According to r2SCAN, AlGa4As3Sb2 in Cm has a unit cell volume of 503.5 Å³ and a number of atoms in the cell of 20.
According to r2SCAN, Heusler PbPd2Lu in Fm-3m has a cell volume (Z = 4) of 310.7 Å³.
At the PBEsol level, Cu2LaAsP in Fmm2 shows a cell volume V (20 atoms) of 345.9 Å³.
According to EAM (force field), CuAg2Co in Pmm2 has a volume of the conventional unit cell (4 atoms) of 58.35 Å³ and a volume per atom of 14.59 Å³.
At the r2SCAN+rVV10 level, Si2Sb2Te in P3m1 shows a unit cell volume (5 atoms) of 138.8 Å³ and a volume per atom of 27.76 Å³.
At the B3LYP level, α′-V2NaO5 shows a conventional cell volume (16 atoms) of 206.9 Å³.
At the r2SCAN level, Ga4Rh2IrLa2Mg in I212121 shows a cell volume V of 784.5 Å³, a number of atoms in the cell of 40 and a volume per atom of 19.61 Å³.
At the r2SCAN+rVV10 level, WZrTe4 in R3m shows a conventional cell volume (hexagonal axes) of 504.8 Å³ and a number of atoms in the cell of 18.
According to r2SCAN, FeCrP in P-62m has a cell volume (Z = 3) of 103.9 Å³ and a volume per atom of 11.54 Å³.
At the r2SCAN level, rutile-type ZrO2 shows a volume of the unit cell of 77.31 Å³ and a number of atoms in the cell of 6.
According to r2SCAN+rVV10, Pd3K2S4 in Fddd has a unit cell volume of 1634 Å³ and a number of formula units Z of 8.
At the PBEsol level, ordered Cs0.5Rb1.5Se3 in Cm shows a cell volume (20 atoms) of 662.9 Å³.
According to r2SCAN+rVV10, K6NaCu7Te7 in P63/m has a unit-cell volume of 1150 Å³ and a number of formula units Z of 2.
At the PBEsol level, TaLu2Ba in P-6m2 shows a cell volume of 110.9 Å³ and a number of formula units Z of 1.
At the PBEsol level, alpha-Li3N shows a unit cell volume of 43.32 Å³, a number of atoms in the cell of 4 and a volume per atom of 10.83 Å³.
At the r2SCAN+rVV10 level, Bi3Ba6S2 in I4/mmm shows a cell volume V of 961.8 Å³, a number of atoms in the cell of 22 and a volume per atom of 43.72 Å³.